Task: estimate the r2SCAN+rVV10 result for BeSc₂Te₄ (Pnma).
Answer: total magnetization 0.00 μB per formula unit

Task: estimate the r2SCAN result for WMo₂ (Fmmm).
Answer: total magnetization 0.00 μB per formula unit

Q: What does PBE+U give for NaNiV₂O₇ (P2/c) (remark: another spin order may be lower)?
A: The total magnetization is 1.00 μB per formula unit.

Task: estimate the PBE result for MnFeAlB₂ (Amm2).
Answer: total magnetization 0.00 μB per formula unit

Q: What does PBEsol+SOC give for NdAuIn₃ (I4mm) (remark: another spin order may be lower)?
A: The total magnetization is 3.57 μB per formula unit.

Q: What does r2SCAN+rVV10 give for K2CaBeF6 (Fm-3m)?
A: The total magnetization is 0.00 μB per formula unit.

Task: estimate the r2SCAN result for VMn (Pm3̄m).
Answer: total magnetization 0.2 μB per formula unit

Task: estimate the r2SCAN result for Zr₅Te₄ (I4/m).
Answer: total magnetization 0.00 μB per formula unit

Q: What does r2SCAN give for NaCuS (Pnma)?
A: The total magnetization is 0.00 μB per formula unit.

Task: estimate the WC result for SrFeN (P4/nmm) (remark: another spin order may be lower).
Answer: total magnetization 3.03 μB per formula unit

Q: What does r2SCAN give for Hf₄Si₃As₅ (Pmm2)?
A: The total magnetization is 0.00 μB per formula unit.

Q: What does PBEsol give for MoVSe₂Te₂ (P3m1) (remark: another spin order may be lower)?
A: The total magnetization is 0.80 μB per formula unit.

Q: What does r2SCAN+U give for Co₂Si(P₂O₇)₂ (C2/c)?
A: The total magnetization is 0.00 μB per formula unit.

Task: estimate the r2SCAN result for Na₃AsS₃ (sodium thioarsenite) (P2₁3).
Answer: total magnetization 0.00 μB per formula unit

Q: What does r2SCAN give for Ba2HgGe (Fm-3m)?
A: The total magnetization is 0.00 μB per formula unit.

Task: estimate the r2SCAN result for ScPd5 (P6/mmm).
Answer: total magnetization 0.00 μB per formula unit